At the DFT-r2SCAN level, AgMgF3 (Pnma) (remark: without LO-TO splitting) shows an ω_max(Γ) of 499 cm-1.
At the DFT-r2SCAN level, ordered Hf0.25Zr0.75O2 (I-42m) (absolute temperature 300 K) shows a phonon thermal conductivity along the a axis of 3.9 W/m·K, a lattice contribution to the b-axis thermal conductivity of 3.9 W/m·K and a lattice part of the thermal conductivity along c of 3.0 W/m·K.
According to DFT-r2SCAN, Fe2NiSi (I4/mmm) has a magnetic moment on the iron atom of 2.53 μ_B, a magnetic moment on the nickel atom of 0.39 μ_B and a magnetic moment on the silicon atom of -0.11 μ_B.
At the r2SCAN+rVV10 level, RbPb2Br5 (I4/mcm) shows an electric field gradient V_zz at Rb of 0.35 ×10²¹ V/m², a η_Q(Rb) of 0.00, an unsigned quadrupole coupling constant (QCC) of Rb of 1.13 MHz, a highest ν_NQR(Rb) of 0.567 MHz, an electric field gradient V_zz at Pb of 15.0 ×10²¹ V/m² and a η_Q(Pb) of 0.69.
At the DFT-r2SCAN level, BaEu2(PO4)2 (R-3m) shows a convex hull distance ΔE_hull of 23 meV per atom, a crystal binding energy relative to isolated atoms of 5.86 eV atom⁻¹ and a theoretical density of 6.07 g/cm^3.
According to r2SCAN+rVV10, PtTeClF (P-1) has a cell volume per atom of 21 Å3/atom.
According to r2SCAN+rVV10, K2Ag2SnTe4 (Fmm2) has a ΔE_f of -0.6 eV atom⁻¹.
According to r2SCAN+rVV10 with HSE06 band edges, the WSe2(0001)/Ba3As2O8(0001) heterointerface has a valence-band edge of WSe2 above that of Ba3As2O8 of 0.92 eV and a conduction-band edge of WSe2 above that of Ba3As2O8 of -3.94 eV.